{"compound": "orthorhombic perovskite MgNaF3", "method": "r²SCAN+rVV10", "unit-cell volume [Å³]": 219.4, "number of formula units Z": 4, "volume per atom [Å³]": 10.97}
{"compound": "C14H24Si2", "space_group": "C2/m", "method": "MACE-MPA-0+D3(BJ) (machine-learned potential)", "unit-cell volume [Å³]": 836.3, "number of atoms in the cell": 80}
{"compound": "tetragonal Co2FeTi3", "space_group": "P4/mmm, no. 123", "method": "r2SCAN", "unit-cell volume (Z = 1) [Å³]": 79.80, "volume per atom [Å³]": 13.30}
{"compound": "HfTiSSe3", "space_group": "C2/m", "method": "HSE06+D3", "unit-cell volume [Å³]": 555.8, "number of atoms in the cell": 24, "volume per atom [Å³]": 23.16}
{"compound": "trigonal AgAsSe", "space_group": "P-3m1, no. 164", "method": "r²SCAN+rVV10", "unit-cell volume [Å³]": 148.1, "number of formula units Z": 2}
{"compound": "tetragonal CdBaAsF", "space_group": "P4/nmm, no. 129", "method": "r2SCAN", "unit-cell volume (8 atoms) [Å³]": 187.6}
{"compound": "monoclinic Cu2AgCo", "space_group": "P2/m, no. 10", "method": "PBE", "unit-cell volume [Å³]": 53.08, "number of formula units Z": 1}
{"compound": "monoclinic PdFe2As2Se4", "space_group": "P21/c, no. 14", "method": "r²SCAN+rVV10", "unit-cell volume (Z = 2) [Å³]": 308.0, "volume per atom [Å³]": 17.11}
{"compound": "orthorhombic InPt4La", "space_group": "Cmmm, no. 65", "method": "r2SCAN", "unit-cell volume [Å³]": 235.2, "number of atoms in the cell": 12, "volume per atom [Å³]": 19.60}
{"compound": "rhombohedral ScSbO3", "space_group": "R-3, no. 148", "method": "r2SCAN", "unit-cell volume (hexagonal axes, Z = 6) [Å³]": 512.1}
{"compound": "cubic Sn4Cu3CaO12", "space_group": "Im-3, no. 204", "method": "r²SCAN+U", "unit-cell volume [Å³]": 450.4, "number of atoms in the cell": 40}
{"compound": "KRb3I4", "space_group": "Cmmm", "method": "PBEsol", "unit-cell volume [Å³]": 755.8, "number of formula units Z": 2}
{"compound": "monoclinic Sn2MnLu2", "space_group": "C2/m, no. 12", "method": "r2SCAN", "unit-cell volume [Å³]": 470.4, "number of formula units Z": 4}
{"compound": "orthorhombic V2B3", "space_group": "Cmcm, no. 63", "method": "r2SCAN", "unit-cell volume [Å³]": 164.6, "number of formula units Z": 4, "volume per atom [Å³]": 8.230}
{"compound": "cubic ScTh3N", "space_group": "Pm-3m, no. 221", "method": "r2SCAN", "unit-cell volume (Z = 1) [Å³]": 127.8}
{"compound": "tetragonal GaRh6Mo", "space_group": "P4/mmm, no. 123", "method": "SevenNet-0 (machine-learned potential)", "unit-cell volume [Å³]": 116.1, "number of atoms in the cell": 8, "volume per atom [Å³]": 14.51}
{"compound": "CrB-type WB", "method": "r²SCAN+rVV10", "unit-cell volume [Å³]": 82.23, "number of atoms in the cell": 8, "volume per atom [Å³]": 10.28}
{"compound": "monoclinic GaAl3Mg2O8", "space_group": "Cm, no. 8", "method": "PBEsol", "unit-cell volume [Å³]": 246.2, "number of formula units Z": 2}
{"compound": "orthorhombic RuZrY2", "space_group": "Imm2, no. 44", "method": "r2SCAN", "unit-cell volume (Z = 2) [Å³]": 193.3}
{"compound": "rhombohedral Hf2BiKO6", "space_group": "R3, no. 146", "method": "LDA+U", "unit-cell volume (hexagonal axes, 30 atoms) [Å³]": 400.6}
{"compound": "monoclinic InCd2AgSe4", "space_group": "Cm, no. 8", "method": "r2SCAN", "unit-cell volume (Z = 2) [Å³]": 456.1}
{"compound": "tetragonal Be4B", "space_group": "P4/nmm, no. 129", "method": "B3LYP", "unit-cell volume (Z = 2) [Å³]": 78.20}
{"compound": "orthorhombic CoGe", "space_group": "Pnma, no. 62", "method": "r2SCAN", "unit-cell volume [Å³]": 102.6, "number of atoms in the cell": 8}
{"compound": "tetragonal Ga4Co2Mn", "space_group": "P4/mmm, no. 123", "method": "r2SCAN", "unit-cell volume [Å³]": 95.62, "number of formula units Z": 1}